{"formula": "cubic PuCmFe₄", "sg": "F4̄3m", "xc": "r2SCAN", "volume of the unit cell [Å³]": 395.0, "number of atoms in the cell": 24, "volume per atom [Å³]": 16.46}
{"formula": "tetragonal AlGaFe₂", "sg": "I4/mmm", "xc": "MACE-MPA-0 (machine-learned potential)", "cell volume [Å³]": 96.85, "number of atoms in the cell": 8, "volume per atom [Å³]": 12.11}
{"formula": "orthorhombic VSi", "sg": "Cmmm", "xc": "AM05", "volume of the unit cell [Å³]": 50.34, "number of atoms in the cell": 4}
{"formula": "orthorhombic Fe₂Ca₂O₅", "sg": "Cmce", "xc": "r2SCAN+U", "cell volume V (Z = 4) [Å³]": 431.6}